Computed values

Interstitial Ca in CaGe2O5 (Pbam) was studied in r2SCAN with HSE06 band edges (remark: further charges may be stable), where its number of unpaired electrons in the +2 charge state equals 0.00 and its number of unpaired electrons in the +1 charge state equals 1. Within r2SCAN+rVV10, monoclinic Mn$_{2}$Sc$_{2}$S$_{5}$ (No. 8) is found to have a magnetic moment of 0.00 Bohr magnetons per atom. CuHfVO5 (P-1) was studied in r2SCAN, where its maximum local moment m$_{max}$ equals 0.33 μB. Within HSE06, triclinic Mg$_{2}$Zn$_{6}$S$_{2}$Te$_{5}$I (No. 1) (close pair) (remark: doubtful) is found to have a computed maximum bandgap in the neighbourhood of the Fermi energy of 1.644 eV. Within r2SCAN, the (100) cubic Laves phase UAl$_{2}$ surface (2 Al termination above U) is found to have a workfunction of 4.10 eV. Within r2SCAN with HSE06's shift, amorphous Sn71Ge15Ga14 oxide (remark: a learned potential made the glass) is found to have a refractive index at 633 nm of 2.021. Within HSE06, C11H11N3O6S (Cc) is found to have a computed VBM–CBM gap of 2.84 eV. Within r2SCAN, monoclinic SrY$_{3}$Ir (No. 11) is found to have a product of resistivity and electron mean free path along the least favourable axis of 52.0 ×10⁻¹⁶ Ω m² and a current spin polarisation P of -15 %.